Calculated properties

Formula & Symmetry & Case & Method & Remark & Result \\
\hline
Cd$_{2}$ZnS$_{3}$ & Imm2 & - & r²SCAN & - & largest Pockels coefficient 3.31 pm/V; largest n3r 43.0 pm/V; largest n3r over the permittivity along the field 4.77 pm/V \\
glassy Al$_{42.86}$N$_{14.29}$O$_{42.86}$ (at.%) & - & Al-site La, mean over sites, Fermi level at the valence band's top, against double hcp La and fcc Al & r²SCAN & the same calculation in HSE06 failed its lab check in oxides; a learned potential made the glass & formation energy (charge +1) 0.25 eV; formation energy (charge 0) 0.55 eV; formation energy (charge -1) 4.39 eV \\